When CoNiSn₂ (space group Pmm2) is calculated with LDA, the net magnetic moment is 0.30 μB per formula unit. We ran PBE on Hf₂Pt₂InSb (space group I4̄2d) and found that its total magnetic moment per formula unit is 0.00 μB. When Th3PbC2 (space group P63/mmc) is calculated with r2SCAN, the total magnetic moment per formula unit is 0.00 μB. When InGa₃Se₆ (space group P1) is calculated with r2SCAN, the magnetic moment per formula unit is 0.00 μB.